DFT results

| crystal | symmetry | case | functional | result | measured |
|---|---|---|---|---|---|
| tetragonal Zn<sub>3</sub>Mn<sub>9</sub>O<sub>16</sub> | P-4m2, #115 | at T = 300 K | r2SCAN+U | κ<sub>ph</sub> ∥ a 18 W/m·K; lattice thermal conductivity along the b axis 18 W/m·K; c-axis lattice thermal conductivity 10 W/m·K | - |
| LaGeBO5 | P31 | at 600 K | DFT-r2SCAN | κ<sub>ph</sub> ∥ a 1.6 W/m·K; lattice thermal conductivity along the b axis 1.6 W/m·K; c-axis lattice thermal conductivity 3.1 W/m·K | - |
| GaAlAsP | R3m | at 300 K | DFT-r2SCAN | κ<sub>ph</sub> ∥ a 52 W/m·K; lattice thermal conductivity along the b axis 52 W/m·K; c-axis lattice thermal conductivity 45 W/m·K | - |
| orthorhombic MgPd<sub>3</sub>O<sub>6</sub> | Cmmm, #65 | at T = 600 K | DFT-r2SCAN | κ<sub>ph</sub> ∥ a 12 W/m·K; lattice thermal conductivity along the b axis 9.1 W/m·K; c-axis lattice thermal conductivity 14 W/m·K | - |
| WMoSe4 | P-6m2 | at 300 K | r2SCAN+rVV10 | κ<sub>ph</sub> ∥ a 52 W/m·K; lattice thermal conductivity along the b axis 52 W/m·K; c-axis lattice thermal conductivity 1.4 W/m·K | - |
| hexagonal indium monotelluride | P-6m2, #187 | at T = 600 K | r2SCAN+rVV10 | κ<sub>ph</sub> ∥ a 3.0 W/m·K; lattice thermal conductivity along the b axis 3.0 W/m·K; c-axis lattice thermal conductivity 0.54 W/m·K | - |
| orthorhombic potassium beryllium phosphate | Pna2<sub>1</sub>, #33 | at T = 300 K | DFT-r2SCAN | κ<sub>ph</sub> ∥ a 0.91 W/m·K | - |
| tetragonal Cu<sub>2</sub>GaAlSe<sub>4</sub> | I-42m, #121 | at T = 300 K | DFT-r2SCAN | lattice thermal conductivity 7.0 W/m·K; lattice thermal conductivity κ<sub>l</sub> in the absence of isotopic disorder 7.1 W/m·K; κ<sub>L</sub> at 100 nm grain size 3.1 W/m·K; lattice thermal diffusivity 3.9 mm²/s; C<sub>V</sub> 1.78 MJ/(m³ K); heat-capacity-weighted anharmonic linewidth (% of frequency) 1.7 | - |
| β-cobalt tetraborate | - | at T = 600 K | r2SCAN+U | κ<sub>ph</sub> ∥ a 9.5 W/m·K; lattice thermal conductivity along the b axis 9.9 W/m·K; c-axis lattice thermal conductivity 11 W/m·K | - |
| trigonal Y<sub>6</sub>Al<sub>2</sub>SiS<sub>14</sub> | P3, #143 | at T = 300 K | DFT-r2SCAN | lattice thermal conductivity 1.8 W/m·K; lattice thermal conductivity κ<sub>l</sub> in the absence of isotopic disorder 1.8 W/m·K; κ<sub>L</sub> at 100 nm grain size 1.3 W/m·K; lattice thermal diffusivity 1.0 mm²/s; C<sub>V</sub> 1.75 MJ/(m³ K); heat-capacity-weighted anharmonic linewidth (% of frequency) 2.3 | - |
| double perovskite Sr<sub>2</sub>DyNbO<sub>6</sub> | - | at T = 300 K | DFT-r2SCAN | κ<sub>ph</sub> ∥ a 2.7 W/m·K; lattice thermal conductivity along the b axis 2.7 W/m·K; c-axis lattice thermal conductivity 2.7 W/m·K | - |
| trigonal SrMgVF<sub>6</sub> | P-31c, #163 | at T = 300 K | r2SCAN+U | κ<sub>ph</sub> ∥ a 4.3 W/m·K; lattice thermal conductivity along the b axis 4.3 W/m·K; c-axis lattice thermal conductivity 3.6 W/m·K | - |
| tetragonal copper(II) oxide | P4<sub>2</sub>/mmc, #131 | at T = 300 K | DFT-r2SCAN | lattice thermal conductivity 53 W/m·K; lattice thermal conductivity κ<sub>l</sub> in the absence of isotopic disorder 54 W/m·K; κ<sub>L</sub> at 100 nm grain size 28 W/m·K; lattice thermal diffusivity 17 mm²/s; C<sub>V</sub> 3.05 MJ/(m³ K); heat-capacity-weighted anharmonic linewidth (% of frequency) 0.86 | CuO (C2/c): thermal conductivity = 17.7 W/(m K) (ceramic, 311 K, bulk density 6.76 g/cm3) |
| monoclinic Fe<sub>2</sub>V(PO<sub>4</sub>)<sub>3</sub> | C2/c, #15 | at T = 300 K | r2SCAN+U | κ<sub>ph</sub> ∥ a 2.2 W/m·K; lattice thermal conductivity along the b axis 2.2 W/m·K; c-axis lattice thermal conductivity 2.2 W/m·K | - |
| LaHfSbO6 | P-31c | at 600 K | DFT-r2SCAN | κ<sub>ph</sub> ∥ a 3.2 W/m·K; lattice thermal conductivity along the b axis 3.2 W/m·K; c-axis lattice thermal conductivity 2.4 W/m·K | - |
| beta-gallium(III) oxide | - | at T = 300 K | DFT-r2SCAN | κ<sub>ph</sub> ∥ a 14 W/m·K; lattice thermal conductivity along the b axis 22 W/m·K; c-axis lattice thermal conductivity 16 W/m·K | thermal conductivity = 21 W/(m K) (β) |